Calculated properties

According to LDA, trigonal MgCdTe2 in #156 has a unit-cell volume of 131.3 Å³ and a number of formula units Z of 1.
According to r2SCAN, tetragonal Li4NbO4 in #87 has a unit-cell volume (Z = 2) of 190.3 Å³.
At the r2SCAN level, Ti6Ge2Pt in P-62m shows a unit-cell volume (Z = 1) of 147.8 Å³ and a volume per atom of 16.42 Å³.
According to r²SCAN+SOC, orthorhombic Cu2In in #63 has a unit-cell volume of 179.5 Å³, a number of formula units Z of 4 and a volume per atom of 14.96 Å³.
At the PET-OMat-S (machine-learned potential) level, trigonal Hf2ZrCN2 in #164 shows a unit-cell volume of 72.77 Å³ and a number of formula units Z of 1.
At the r²SCAN+U+rVV10 level, monoclinic TiAsO3 in #5 shows a unit-cell volume (Z = 24) of 1618 Å³.
According to r²SCANh, orthorhombic LiCN in #62 has a unit-cell volume of 209.2 Å³ and a number of formula units Z of 4.
At the PBE+D3(BJ) level, Hf2Mo2Se5Te3 in P3m1 shows a unit-cell volume of 279.5 Å³, a number of formula units Z of 1 and a volume per atom of 23.30 Å³.
At the r2SCAN level, chalcopyrite BeGeN2 shows a unit-cell volume (Z = 4) of 147.1 Å³ and a volume per atom of 9.192 Å³.
According to r²SCAN+rVV10, tetragonal Ti3FeIr2 in #123 has a unit-cell volume (6 atoms) of 84.34 Å³.
At the PBE+U level, orthorhombic Sr4RuCrO8 in #65 shows a unit-cell volume (Z = 2) of 389.2 Å³.
According to PET-OMAD-S (machine-learned potential), triclinic Mg4Sn3GeSb8 in #1 has a unit-cell volume of 535.6 Å³, a number of atoms in the cell of 16 and a volume per atom of 33.47 Å³.